Simulation summary

MACE-MPA-0 (machine-learned potential) gives SrTaNO2 in Ima2 a volume of the conventional unit cell of 267.5 Å³, a number of atoms in the cell of 20 and a volume per atom of 13.37 Å³. r2SCAN+rVV10 predicts that Zn5S3F4 in C2221 has a cell volume (Z = 4) of 724.3 Å³.